First-principles data

Crystal	Space group	System	Theory	Remark	Result
Ruddlesden–Popper Sr3V2O7	I4/mmm	-	r²SCAN+U	-	crystallographic density Dx 5.24 g/cc; ΔE vs. competing phases 9 meV atom⁻¹
monoclinic ZrO2	P21/c	La replacing Zr adjacent to Y replacing Zr	r²SCAN	-	metastable (0/−) thermodynamic transition level above the valence band edge 0.27 eV; metastable (−/2−) thermodynamic transition level above the valence band edge 0.39 eV
WSnO4	Pnna	-	r²SCAN	-	number of electrons in occupied 2p states per O atom 4.9; centroid of the occupied O 2p PDOS (E_VBM = 0) -4.03 eV
Ru4Rh5	I4/mmm	(110) surface, 11.3 Å film	vdW-DF3-opt1	-	calculated Eg 0.00 eV
Pd3NiCaO8	R-3m	-	r²SCAN+U	-	vibrational free energy F_vib at T = 50 K 72 meV atom⁻¹; vibrational free energy F_vib at T = 100 K 71 meV atom⁻¹; vibrational free energy F_vib at T = 200 K 64 meV atom⁻¹; vibrational free energy F_vib at T = 298 K 50 meV atom⁻¹; vibrational free energy F_vib at T = 600 K -27 meV atom⁻¹; vibrational free energy F_vib at T = 1000 K -184 meV atom⁻¹
Cu2NiSc8	C2/m	-	r²SCAN	-	magnetization 0.094 T; P(EF) 47 %
AgCd2AlO4	I-42m	holes	r²SCAN + SOC	The undoped crystal's own electrons and holes change the coefficient by 10 μV/K or more up to 10¹⁸ per cm³ at 300 K, up to 10²⁰ at 600 K and up to 10²⁰ at 900 K, and the second set's often at heavier doping and lower temperature too. Those values, of which some even have their sign reversed, hang on the gap, and on giving electrons and holes the same relaxation time. r2SCAN usually makes a gap too narrow. HSE06 gives these bands a gap of 1.34 eV	Seebeck coefficient at 900 K and a carrier concentration of 1e+18 cm⁻³ -122 μV/K; Seebeck coefficient at 900 K and a carrier concentration of 1e+19 cm⁻³ -113 μV/K; Seebeck coefficient at 900 K and a carrier concentration of 1e+20 cm⁻³ 71 μV/K; Seebeck coefficient at 900 K and a carrier concentration of 1e+21 cm⁻³ 219 μV/K
Sn4CuPd3La2	P-4m2	-	r²SCAN	-	La-5d N(EF) per eV per La atom 0.70; La-4f N(EF) per eV per La atom 0.10; Pd-4d N(EF) per eV per Pd atom 0.21; Cu-3d N(EF) per eV per Cu atom 0.11; Sn-5s N(EF) per eV per Sn atom 0.055; Sn-5p N(EF) per eV per Sn atom 0.39